Simulation summary

With r2SCAN+rVV10 with HSE06 band edges, we obtain for a PtTeS/Bi2Te2Se van der Waals heterostructure (remark: this method failed a lab check: barrier for holes) a valence band offset of Bi2Te2Se with respect to PtTeS of 0.576 eV.
Calculations on a MoSi2N4/MoxW1−xTe2 (x = 0.75) van der Waals heterostructure with r2SCAN+rVV10 with HSE06 band edges (remark: this method failed a lab check: barrier for holes) yield a valence band offset of Mo0.75W0.25Te2 with respect to MoSi2N4 of 1.040 eV.
Calculations on antimonene on WSe2 with r2SCAN+rVV10 with HSE06 band edges (remark: this method failed a lab check: barrier for holes) yield a valence band offset of WSe2 with respect to antimonene of -0.344 eV.
With r2SCAN+rVV10 with HSE06 band edges, we obtain for a SnSe2/WTeSe van der Waals heterostructure (remark: this method failed a lab check: barrier for holes) a valence band offset of WTeSe with respect to SnSe2 of 1.001 eV.
Calculations on an In2Se3-oct/PbFI van der Waals heterostructure with r2SCAN+rVV10 with HSE06 band edges (remark: this method failed a lab check: barrier for holes) yield a valence band offset of PbFI with respect to In2Se3-oct of -0.113 eV.
Calculations on a MoxW1−xS2 (x = 0.75)/MoS2 van der Waals heterostructure with r2SCAN+rVV10 with HSE06 band edges (remark: this method failed a lab check: barrier for holes) yield a valence band offset of MoS2 with respect to Mo0.75W0.25S2 of -0.092 eV.
Calculations on a SiH/GaSe van der Waals heterostructure with r2SCAN+rVV10 with HSE06 band edges (remark: this method failed a lab check: barrier for holes) yield a valence band offset of GaSe with respect to SiH of -0.776 eV.
Calculations on Mo0.25W0.75Te2 on MoS2 with r2SCAN+rVV10 with HSE06 band edges (remark: this method failed a lab check: barrier for holes) yield a valence band offset of MoS2 with respect to Mo0.25W0.75Te2 of -1.35 eV.